Task: estimate the r²SCAN result for YbPtSn (P-62m).
Answer: magnetization M 0.00 μB per atom

Q: What does r²SCAN give for VNiGa (No. 216)?
A: The magnetization M is 0.00 μB per atom.

Q: What does r²SCAN give for Cs5Zr2I2F11 (I4/mmm)?
A: The magnetization M is 0.00 μB per atom.

Q: What does r²SCAN+U give for Y2ZnMnO6 (No. 14)?
A: The magnetization M is 0.30 μB per atom.